DFT results

Formula, Space group, System, Theory, Remark, Result
ZrPtAg, I4mm, -, r2SCAN, -, single-crystal elastic constant C13 105.3 GPa; single-crystal elastic constant C33 246.0 GPa; single-crystal elastic constant C44 61.95 GPa; VRH Poisson's ratio 0.330
rhombohedral MgSc2HfO6 (magnesium scandium hafnium oxide), R3, holes, HSE06 + spin-orbit coupling, "The holes are so heavy that they may hop rather than move in bands, which the calculation assumes", maximum power factor per unit relaxation time (PF/τ) at 300 K 23 ×10¹⁰ W/(m K² s); maximum power factor per unit relaxation time (PF/τ) at 600 K 28 ×10¹⁰ W/(m K² s); maximum power factor per unit relaxation time (PF/τ) at 900 K 26 ×10¹⁰ W/(m K² s)
orthorhombic intermetallic Co2Al, Cmmm, -, r2SCAN, -, modulus of elasticity in shear 111 GPa; modulus of elasticity in tension 278 GPa; Poisson's ratio 0.25; ρ 7.02 g/cm^3; bulk modulus (K) 186 GPa; A^U 0.73
monoclinic RbNdW2O8 (rubidium neodymium tungsten oxide), C2/c, -, r2SCAN, -, mean Bader basin volume V_Bader of Rb 23.6 Å3; mean Bader basin volume V_Bader of Nd 16.1 Å3; mean Bader basin volume V_Bader of W 9.2 Å3; mean Bader basin volume V_Bader of O 13.8 Å3
tetragonal intermetallic Ta2VRu, P4/mmm, -, r2SCAN, -, mean Bader basin volume V_Bader of Ta 15.6 Å3; mean Bader basin volume V_Bader of V 11.8 Å3; mean Bader basin volume V_Bader of Ru 19.2 Å3
bilayer Zr2AsTe2, -, -, r²SCAN+rVV10, this method failed a lab check: work of separation, reversible work of separation per unit interface area 0.359 J/m2
C8H6Cl2Cu2N4, P21/c, -, r²SCAN+rVV10, -, electron effective mass 3.60 m_e
ScPdAl4, Cmcm, -, r2SCAN, -, principal component of the electric field gradient at the scandium site 2.37 ×10²¹ V/m²; Sc-site field-gradient asymmetry parameter 0.38; abs(CQ) for Sc 12.6 MHz; highest Sc NQR frequency 2.66 MHz; principal component of the electric field gradient at the palladium site 4.26 ×10²¹ V/m²; Pd-site field-gradient asymmetry parameter 0.38
monoclinic Ca11Al14O32 (calcium aluminum oxide), C2, oxygen self-interstitial, HSE06, -, ε(0/+) − Ev 0.39 eV; donor ionization energy (0/+) 4.51 eV; acceptor ionization energy (-/0) 2.69 eV; Ec − ε(-/0) 2.21 eV; ε(2-/-) − Ev 3.38 eV; Ec − ε(2-/-) 1.52 eV
C6N4, P21/c, -, GW (G0W0 from r²SCAN), -, calculated electronic band gap 4.81 eV
monoclinic intermetallic Ca8Au2Sn, C2/m, -, r2SCAN, -, resistivity–mean free path product along the worst axis 49.7 ×10⁻¹⁶ Ω m²
tetragonal ScZrP2 (scandium zirconium phosphide), I41/amd, -, MVS, -, DOS near EF (about ±0.2 eV) 0.327 states/eV per atom